Computed values

LDA run on intermetallic TiNi4Al5 (P4/mmm) finished: unit cell volume = 122.0 Å³, number of atoms in the cell = 10
HSE06+D3 run on GeF4 (C2/c) (remark: doubtful: two programs disagree under rVV10) finished: unit cell volume (Z = 4) = 313.2 Å³
PET-OMat-S (machine-learned potential) run on Li2NiBr5 (Cm) finished: unit cell volume = 425.4 Å³, number of formula units Z = 2, volume per atom = 26.59 Å³
AM05 run on intermetallic CsKIn2Pb2 (P4mm) finished: unit cell volume = 228.8 Å³, number of formula units Z = 1
r2SCAN+rVV10 run on C16H28CuN2O10S4 (P-1) finished: unit cell volume = 568.5 Å³, number of formula units Z = 1
r2SCAN run on vanadium rhodium silicide V2Rh5Si (Pbam) finished: unit cell volume (16 atoms) = 213.3 Å³
r2SCAN run on barium nickel platinum silicide Ba4NiPt3Si4 (R3) finished: unit cell volume (hexagonal axes) = 873.4 Å³, number of formula units Z = 3
GFN1-xTB (tight binding) run on Ga2PAs (P-4m2) finished: unit cell volume = 185.7 Å³, number of formula units Z = 2
r2SCAN run on LiZrIrPb (F-43m) finished: unit cell volume (Z = 4) = 280.3 Å³
rVV10 run on PbSn2GeSe2Te2 (Pm) finished: unit cell volume (Z = 1) = 248.2 Å³
PBEsol run on silver selenide AgSe (I4/m) finished: unit cell volume = 381.1 Å³, number of atoms in the cell = 16, volume per atom = 23.82 Å³
optB88-vdW run on intermetallic Ti6MoWCo4 (I4/mmm) finished: unit cell volume = 335.7 Å³, number of formula units Z = 2
r2SCAN run on Pr2(HPO3)3·H2O (P21/c) finished: unit cell volume (80 atoms) = 967.2 Å³
HSE06 run on LiLuNiSn (F-43m) finished: unit cell volume (16 atoms) = 266.8 Å³, volume per atom = 16.68 Å³
r2SCAN run on SnPb2GeAs4 (I-4) finished: unit cell volume = 456.0 Å³, number of atoms in the cell = 16
PET-OMat-S+D3(BJ) (machine-learned potential) run on barium platinate (Cmcm) finished: unit cell volume = 278.4 Å³, number of formula units Z = 4
HSE06 run on intermetallic Sc3Ti3Ru2Al4 (I4/mmm) finished: unit cell volume = 397.9 Å³, number of formula units Z = 2
PBEsol run on intermetallic Sr3Zr3Co2Ni2 (Cm) finished: unit cell volume = 456.7 Å³, number of atoms in the cell = 20, volume per atom = 22.83 Å³
r2SCAN run on intermetallic FeNiPd (C2/m) finished: unit cell volume = 151.6 Å³, number of atoms in the cell = 12, volume per atom = 12.63 Å³
PBEsol run on intermetallic Fe3Co2Ni (P4mm) finished: unit cell volume = 64.48 Å³, number of formula units Z = 1
PBE run on hafnium zirconium tantalum nitride HfZr2Ta3N6 (Pmm2) finished: unit cell volume (12 atoms) = 136.1 Å³, volume per atom = 11.35 Å³
r2SCAN run on intermetallic SrCuIn5 (I-4m2) finished: unit cell volume (Z = 6) = 1078 Å³, volume per atom = 25.67 Å³
PET-OMat-S (machine-learned potential) run on tungsten vanadium oxide WVO4 (Cmmm) (remark: doubtful: it relaxed to a cell whose proportions differ from the given one's by over 8%) finished: unit cell volume (Z = 2) = 137.6 Å³, volume per atom = 11.47 Å³
PBEsol run on t-lanthanum niobate finished: unit cell volume = 331.0 Å³, number of atoms in the cell = 24